Calculated properties

We ran rev-vdW-DF2 on Pb$_{5}$S$_{2}$Se$_{3}$ [I4/mmm] and found that its formation energy from the elements is -0.65 eV per atom. When Ca$_{2}$La$_{2}$RhPt$_{2}$ [C2/m] is calculated with DFT (r2SCAN), the formation energy from the elements is -0.86 eV per atom. We ran r2SCAN+rVV10 on C$_{8}$H$_{8}$Cl$_{2}$CoN$_{4}$ [I4$_{1}$22] and found that its formation energy from the elements is -0.15 eV per atom. When C$_{17}$H$_{10}$ClF$_{4}$N$_{3}$ [P$\bar{1}$] is calculated with r2SCAN+rVV10, the formation energy from the elements is -0.19 eV per atom.